gadolinium copper oxide (GdCuO₂), (112̄0)-cut slab, thickness t ≈ 7 Å (ordered-cell indices) by hybrid DFT (HSE06) -> electron affinity (EA) 1.4 eV
Eu2(CN2)F2 in P-3m1, 151Eu Mössbauer spectrum by DFT (r2SCAN) -> Eu isomer shift relative to EuF₃ -13.4 mm/s, quadrupolar coupling constant at the Eu nucleus 9.49 mm/s, EFG tensor eigenvalue V_zz for Eu 7.55 ×10²¹ V/m², asymmetry parameter η of the Eu EFG tensor 0.00